First-principles data

monoclinic MgAl4Te7 (space group P2_1, No. 4) was studied in HSEsol, where its volume of the conventional unit cell (Z = 2) equals 733.0 Å³.
Hf2CN (space group P4/mmm) was studied in r²SCAN, where its volume of the conventional unit cell equals 48.12 Å³ and its number of formula units Z equals 1.
Within HSE, rhombohedral BaSb2AlGaO7 (space group R3, No. 146) is found to have a volume of the conventional unit cell (hexagonal axes, Z = 3) of 640.2 Å³.
Within r²SCAN+U+rVV10, Ge2VF8 (space group P-1) is found to have a volume of the conventional unit cell of 162.5 Å³ and a number of atoms in the cell of 11.
rhombohedral Hg5S4Se (space group R3m, No. 160) was studied in Stillinger-Weber (force field), where its volume of the conventional unit cell (hexagonal axes) equals 770.6 Å³, its number of formula units Z equals 3 and its volume per atom equals 25.69 Å³.
tetragonal PdTi2Ge2 (space group P4/mbm, No. 127) was studied in GGA-PBEsol, where its volume of the conventional unit cell (10 atoms) equals 154.4 Å³.
Within LDA, fcc elemental rhodium is found to have a volume of the conventional unit cell (4 atoms) of 53.04 Å³.
rhombohedral Al2CTe (space group R3m, No. 160) was studied in PET-OMat-S (machine-learned potential), where its volume of the conventional unit cell (hexagonal axes, 12 atoms) equals 233.3 Å³ and its volume per atom equals 19.44 Å³.
Within PET-MAD-S 1.6 (machine-learned potential), monoclinic Ge3Sb2Se3Te3 (space group Cm, No. 8) is found to have a volume of the conventional unit cell of 644.8 Å³, a number of atoms in the cell of 22 and a volume per atom of 29.31 Å³.
FeMg6Ge2 (space group P-62m) was studied in GGA-PBEsol, where its volume of the conventional unit cell (9 atoms) equals 164.9 Å³ and its volume per atom equals 18.32 Å³.
orthorhombic AgInSeS (space group I2_12_12_1, No. 24) was studied in r²SCAN, where its volume of the conventional unit cell (16 atoms) equals 419.7 Å³ and its volume per atom equals 26.23 Å³.
Within r²SCAN, Ni2HfO4 (space group I41/a) is found to have a volume of the conventional unit cell (28 atoms) of 268.5 Å³ and a volume per atom of 9.590 Å³.
Within r²SCAN, tetragonal YBiAl2O6 (space group I-42m, No. 121) is found to have a volume of the conventional unit cell (20 atoms) of 207.6 Å³.
Within PET-MAD-S 1.6 (machine-learned potential), Mg2ZnSe2Te (space group I-4m2) is found to have a volume of the conventional unit cell of 327.4 Å³ and a number of atoms in the cell of 12.
hexagonal Sc2Tc3Rh (space group P6_3/mmc, No. 194) was studied in r²SCAN, where its volume of the conventional unit cell (Z = 2) equals 199.0 Å³.
tetragonal Ga2Al2PAs3 (space group P-4m2, No. 115) was studied in GGA-PBE, where its volume of the conventional unit cell equals 184.5 Å³, its number of formula units Z equals 1 and its volume per atom equals 23.07 Å³.
Within PET-OMat-S (machine-learned potential), tetragonal ZrNbPt12Sb2 (space group I4/mmm, No. 139) is found to have a volume of the conventional unit cell of 535.3 Å³ and a number of formula units Z of 2.
Within r²SCAN, rhombohedral MgFeCo2 (space group R-3m, No. 166) is found to have a volume of the conventional unit cell (hexagonal axes, Z = 9) of 481.3 Å³.
NaOH (space group P21/c) was studied in r²SCAN+rVV10, where its volume of the conventional unit cell (Z = 4) equals 114.7 Å³.
Within MACE-MPA-0 (machine-learned potential), rhombohedral tin monocarbide (space group R3m, No. 160) is found to have a volume of the conventional unit cell (hexagonal axes) of 485.0 Å³ and a number of atoms in the cell of 30.
Within r²SCAN, tetragonal Zn2TeSe (space group P-4m2, No. 115) is found to have a volume of the conventional unit cell (8 atoms) of 204.5 Å³ and a volume per atom of 25.56 Å³.
tetragonal HfZr2N3 (space group I4/mmm, No. 139) was studied in GGA-PBE, where its volume of the conventional unit cell (12 atoms) equals 143.8 Å³ and its volume per atom equals 11.98 Å³.
monoclinic ArCsZnCl3 (space group Cc, No. 9) was studied in r²SCAN, where its volume of the conventional unit cell (Z = 4) equals 756.5 Å³.
NiGe2 (space group Pnnm) was studied in LDA, where its volume of the conventional unit cell equals 89.13 Å³ and its number of atoms in the cell equals 6.